Computed values

When GaKPo2 (I4/mcm, No. 140) is calculated with r²SCAN+rVV10, the absolute value of eQV_zz/h at the gallium nucleus is 3.15 MHz, the highest Ga NQR frequency is 1.57 MHz, the principal EFG component V_zz at the Po site is -88.2 ×10²¹ V/m² and the EFG asymmetry (Po) is 0.41.
When NbMnNi2 intermetallic (P4/mmm, No. 123) is calculated with r2SCAN, the absolute value of eQV_zz/h at the manganese nucleus is 2.63 MHz, the highest Mn NQR frequency is 0.788 MHz, the principal EFG component V_zz at the Ni site is 1.90 ×10²¹ V/m², the EFG asymmetry (Ni) is 0.47, the absolute value of eQV_zz/h at the nickel nucleus is 7.46 MHz and the highest Ni NQR frequency is 3.87 MHz.
When the barium molybdenum telluride BaMo3Te3 (P6_3/m, No. 176) is calculated with r²SCAN+rVV10, the absolute value of eQV_zz/h at the molybdenum nucleus is 3.66 MHz, the highest Mo NQR frequency is 0.973 MHz, the principal EFG component V_zz at the Te site is -15.5 ×10²¹ V/m² and the EFG asymmetry (Te) is 0.81.
When La6CoCu2 intermetallic (P2_1/c, No. 14) is calculated with r2SCAN, the absolute value of eQV_zz/h at the copper nucleus is 13.2 MHz and the highest Cu NQR frequency is 7.17 MHz.
We ran r2SCAN on the strontium palladium germanide Sr2Pd3Ge2 (C2/m, No. 12) and found that its absolute value of eQV_zz/h at the germanium nucleus is 27.0 MHz and its highest Ge NQR frequency is 4.45 MHz.
When Zr2TaRu3 (Cmmm) is calculated with r2SCAN, the absolute value of eQV_zz/h at the tantalum nucleus is 227 MHz and the highest Ta NQR frequency is 44.5 MHz.
We ran r2SCAN on La2Ru2Al intermetallic (Immm, No. 71) and found that its absolute value of eQV_zz/h at the ruthenium nucleus is 143 MHz, its highest Ru NQR frequency is 40.8 MHz, its principal EFG component V_zz at the Al site is 4.25 ×10²¹ V/m², its EFG asymmetry (Al) is 0.40, its absolute value of eQV_zz/h at the aluminum nucleus is 15.1 MHz and its highest Al NQR frequency is 4.39 MHz.
When the molybdenum nickel phosphide MoNiP (P-62m, No. 189) is calculated with r2SCAN, the absolute value of eQV_zz/h at the nickel nucleus is 2.48 MHz and the highest Ni NQR frequency is 1.34 MHz.
When HfNiCu intermetallic (Cmmm, No. 65) is calculated with r2SCAN, the absolute value of eQV_zz/h at the copper nucleus is 4.26 MHz and the highest Cu NQR frequency is 2.14 MHz.
We ran r2SCAN on Cu2BaSiS4 (I222, No. 23) and found that its absolute value of eQV_zz/h at the sulfur nucleus is 16.0 MHz and its highest S NQR frequency is 8.53 MHz.
When AcSiBO5 (P3121) is calculated with r2SCAN, the absolute value of eQV_zz/h at the boron nucleus is 0.447 MHz and the highest B NQR frequency is 0.240 MHz.
When BaSrSn intermetallic (Pnma, No. 62) is calculated with r2SCAN, the absolute value of eQV_zz/h at the strontium nucleus is 15.5 MHz, the highest Sr NQR frequency is 2.57 MHz, the principal EFG component V_zz at the Sn site is 1.89 ×10²¹ V/m² and the EFG asymmetry (Sn) is 0.77.
We ran r²SCAN+rVV10 on Y6SbTe3S2 (C2/m, No. 12) and found that its absolute value of eQV_zz/h at the sulfur nucleus is 0.257 MHz and its highest S NQR frequency is 0.135 MHz.
We ran r2SCAN on MgBa3Sb2O9 (P-3m1, No. 164) and found that its absolute value of eQV_zz/h at the antimony nucleus is 70.9 MHz and its highest Sb NQR frequency is 21.3 MHz.
When ZnNa2SiTe4 (I-42m, No. 121) is calculated with r²SCAN+rVV10, the absolute value of eQV_zz/h at the zinc nucleus is 2.52 MHz, the highest Zn NQR frequency is 0.757 MHz, the principal EFG component V_zz at the Si site is -0.153 ×10²¹ V/m², the EFG asymmetry (Si) is 0.00, the principal EFG component V_zz at the Te site is 42.1 ×10²¹ V/m² and the EFG asymmetry (Te) is 0.57.
We ran r²SCAN+U+rVV10 on the potassium zinc chromium chloride KZnCrCl6 (P-31c, No. 163) and found that its absolute value of eQV_zz/h at the zinc nucleus is 1.24 MHz, its highest Zn NQR frequency is 0.373 MHz, its principal EFG component V_zz at the Cr site is 0.186 ×10²¹ V/m², its EFG asymmetry (Cr) is 0.00, its absolute value of eQV_zz/h at the chromium nucleus is 0.676 MHz and its highest Cr NQR frequency is 0.338 MHz.
When Co2Ni5Cu2 intermetallic (C2/m, No. 12) is calculated with r2SCAN, the absolute value of eQV_zz/h at the copper nucleus is 2.24 MHz and the highest Cu NQR frequency is 1.26 MHz.
We ran r²SCAN+rVV10 on BaAg2BiP (P4/nmm) and found that its absolute value of eQV_zz/h at the bismuth nucleus is 560 MHz, its highest Bi NQR frequency is 93.4 MHz, its principal EFG component V_zz at the P site is 2.28 ×10²¹ V/m² and its EFG asymmetry (P) is 0.00.
We ran r2SCAN on Ni2ZnAl2 intermetallic (P4/mbm, No. 127) and found that its absolute value of eQV_zz/h at the zinc nucleus is 25.1 MHz, its highest Zn NQR frequency is 7.53 MHz, its principal EFG component V_zz at the Al site is 2.11 ×10²¹ V/m², its EFG asymmetry (Al) is 0.60, its absolute value of eQV_zz/h at the aluminum nucleus is 7.49 MHz and its highest Al NQR frequency is 2.12 MHz.
When BaSrMg10 (Pmmm) is calculated with r2SCAN, the absolute value of eQV_zz/h at the strontium nucleus is 6.46 MHz and the highest Sr NQR frequency is 1.08 MHz.
We ran r²SCAN+rVV10 on LiNO2·H2O (P2_1/c, No. 14) and found that its absolute value of eQV_zz/h at the nitrogen nucleus is 5.65 MHz and its highest N NQR frequency is 4.67 MHz.
When LaScCu2Sn2 intermetallic (P-3m1, No. 164) is calculated with r2SCAN, the absolute value of eQV_zz/h at the scandium nucleus is 0.602 MHz, the highest Sc NQR frequency is 0.129 MHz, the principal EFG component V_zz at the Cu site is 1.63 ×10²¹ V/m², the EFG asymmetry (Cu) is 0.00, the absolute value of eQV_zz/h at the copper nucleus is 8.69 MHz and the highest Cu NQR frequency is 4.34 MHz.
We ran r2SCAN on CaZnF4 (P21/c) and found that its absolute value of eQV_zz/h at the zinc nucleus is 16.4 MHz and its highest Zn NQR frequency is 4.39 MHz.
We ran r2SCAN on ZnCeAsN (R-3m, No. 166) and found that its absolute value of eQV_zz/h at the arsenic nucleus is 18.9 MHz, its highest As NQR frequency is 9.45 MHz, its principal EFG component V_zz at the N site is -0.68 ×10²¹ V/m², its EFG asymmetry (N) is 0.00, its absolute value of eQV_zz/h at the nitrogen nucleus is 0.338 MHz and its highest N NQR frequency is 0.253 MHz.
When Ir2MnAl intermetallic (P4/mmm, No. 123) is calculated with r2SCAN, the absolute value of eQV_zz/h at the aluminum nucleus is 1.74 MHz and the highest Al NQR frequency is 0.520 MHz.
We ran r2SCAN on the lanthanum zirconium rhodium antimonide La2ZrRh4Sb3 (P-4m2, No. 115) and found that its absolute value of eQV_zz/h at the zirconium nucleus is 34.3 MHz and its highest Zr NQR frequency is 10.3 MHz.
We ran r2SCAN on LaPtCuAl5 (Imm2) and found that its absolute value of eQV_zz/h at the copper nucleus is 3.43 MHz and its highest Cu NQR frequency is 1.72 MHz.
We ran r2SCAN on KHCO2 (Cmcm, No. 63) and found that its absolute value of eQV_zz/h at the hydrogen nucleus is 0.170 MHz, its highest H NQR frequency is 0.128 MHz, its principal EFG component V_zz at the C site is 4.20 ×10²¹ V/m², its EFG asymmetry (C) is 0.35, its principal EFG component V_zz at the O site is -13.4 ×10²¹ V/m² and its EFG asymmetry (O) is 0.34.
When the rubidium sodium osmium oxide RbNaOs2O8 (C2/m, No. 12) is calculated with r2SCAN, the absolute value of eQV_zz/h at the sodium nucleus is 0.616 MHz and the highest Na NQR frequency is 0.324 MHz.
We ran r2SCAN on La2Pt4Zn3In intermetallic (P-4m2, No. 115) and found that its absolute value of eQV_zz/h at the indium nucleus is 122 MHz and its highest In NQR frequency is 20.3 MHz.
We ran r2SCAN on BaBiC2O6 (C2/c, No. 15) and found that its absolute value of eQV_zz/h at the bismuth nucleus is 1325 MHz, its highest Bi NQR frequency is 220 MHz and its EFG asymmetry (C) is 0.29.
We ran r2SCAN on La6Ge2N (P21/c) and found that its absolute value of eQV_zz/h at the nitrogen nucleus is 0.235 MHz and its highest N NQR frequency is 0.212 MHz.